Within GGA-PBE, rhombohedral Ni12B6Sb (space group R-3m) is found to have a volume of the conventional unit cell (hexagonal axes) of 580.3 Å³, a number of atoms in the cell of 57 and a volume per atom of 10.18 Å³.
Within r2SCAN meta-GGA, tetragonal Cu3Pd12Rh (space group P4/mmm) is found to have a unit cell volume of 228.8 Å³ and a number of formula units Z of 1.
monoclinic W3Ti2 (space group C2/m) was studied in PET-OMat-S (machine-learned potential), where its unit cell volume equals 161.8 Å³, its number of formula units Z equals 2 and its volume per atom equals 16.18 Å³.
monoclinic Ir7Rh5 (space group C2/m) was studied in r2SCAN meta-GGA, where its unit cell volume (Z = 2) equals 336.2 Å³.
Within HSE06+D3(BJ), triclinic C10H8ClN3 (space group P-1) is found to have a unit-cell volume (Z = 2) of 451.8 Å³ and a volume per atom of 10.27 Å³.
Within r2SCAN meta-GGA, monoclinic AlGaO3 (space group C2/m) is found to have a unit-cell volume of 196.8 Å³ and a number of atoms in the cell of 20.
trigonal NbHfSi2C4 (space group P3m1) was studied in GGA-PBEsol, where its conventional cell volume equals 100.2 Å³ and its number of atoms in the cell equals 8.
tetragonal CuNiZr4 (space group I422) was studied in EAM (force field), where its conventional cell volume equals 215.3 Å³, its number of atoms in the cell equals 12 and its volume per atom equals 17.94 Å³.
Cr2HfAlN4 (space group P2/m) was studied in GGA-PBE, where its unit cell volume equals 76.92 Å³ and its number of formula units Z equals 1.
monoclinic ordered Si0.125Ge0.875 (space group Cm) was studied in BLYP, where its volume of the conventional unit cell (16 atoms) equals 403.4 Å³.
α-germanium was studied in DFT-LDA, where its cell volume equals 174.8 Å³, its number of atoms in the cell equals 8 and its volume per atom equals 21.85 Å³.
Within r2SCAN meta-GGA, triclinic ZnCd2SnSe4 (space group P1) is found to have a cell volume V of 440.0 Å³ and a number of formula units Z of 2.
rhombohedral Y2CaC (space group R-3m) was studied in r2SCAN meta-GGA, where its unit cell volume (hexagonal axes, Z = 6) equals 662.9 Å³ and its volume per atom equals 27.62 Å³.
Within r2SCAN meta-GGA, rhombohedral MoV6 (space group R-3) is found to have a unit cell volume (hexagonal axes, Z = 3) of 285.1 Å³.
Within SevenNet-l3i5 (machine-learned potential), triclinic SnAu4Ge3As4 (space group P1) is found to have a unit-cell volume of 286.0 Å³ and a number of atoms in the cell of 12.
Within GGA-PBEsol, orthorhombic In2ScY3N6 (space group Pmmm) is found to have a unit-cell volume of 159.7 Å³, a number of formula units Z of 1 and a volume per atom of 13.31 Å³.
Within GGA-PBEsol, Lu2Sn2O7 (space group Fd-3m) is found to have a cell volume of 1094 Å³, a number of atoms in the cell of 88 and a volume per atom of 12.43 Å³.
orthorhombic LaNaSi4 (space group Pmmm) was studied in PET-OMat-S (machine-learned potential), where its volume of the unit cell (Z = 1) equals 129.6 Å³.
FePdP (space group P4/nmm) was studied in r2SCAN meta-GGA, where its unit cell volume (6 atoms) equals 76.07 Å³ and its volume per atom equals 12.68 Å³.
Within r2SCAN meta-GGA, orthorhombic ZnNi3Sc3 (space group Cmcm) is found to have a conventional cell volume (28 atoms) of 446.6 Å³ and a volume per atom of 15.95 Å³.
tetragonal Ga2Sc3N5 (space group I4/mmm) was studied in PET-OMAD-S (machine-learned potential), where its unit cell volume equals 211.4 Å³ and its number of formula units Z equals 2.
Within r2SCAN meta-GGA, rhombohedral ZnK2GeCl6 (space group R3) (remark: doubtful: two programs disagree under PBEsol) is found to have a volume of the unit cell (hexagonal axes, Z = 3) of 954.8 Å³.
Within PET-OMAD-S+D3(BJ) (machine-learned potential), monoclinic SnSSe (space group C2/m) is found to have a volume of the conventional unit cell (12 atoms) of 269.1 Å³ and a volume per atom of 22.43 Å³.
Within r2SCAN+D3(BJ), Hf2PtS4Se2 (space group P3m1) is found to have a unit-cell volume of 199.2 Å³ and a number of atoms in the cell of 9.